Simulation summary

| Compound | Symmetry | Method | Result |
|---|---|---|---|
| Ba5ZnIn4 | P4/mmm | r2SCAN meta-GGA | average QTAIM charge of Ba 1.11 e; average QTAIM charge of Zn -1.03 e; average QTAIM charge of In -1.13 e |
| CrRe2Se4 | P1 | r2SCAN meta-GGA | average QTAIM charge of Cr 1.01 e; average QTAIM charge of Re 0.63 e; average QTAIM charge of Se -0.57 e |